Task: estimate the r2SCAN meta-GGA result for Ga1 I4 Li1 Tl2 [P2/m, No. 10].
Answer: r2SCAN E_g w/o SOC 1.69 eV